According to DFT-LDA, Cd6Te5S in I222 (remark: doubtful: it includes the strain energy of another functional's geometry) has an enthalpy of mixing ΔH_mix from the P3121 end members CdTe and CdS of 13.23 meV per atom.